tetragonal barium tin oxide (Ba₃SnO₅) (I4/mcm) by a fit to the RPA's screening (on r2SCAN's bands) -> range-separation parameter μ 1.35 Å⁻¹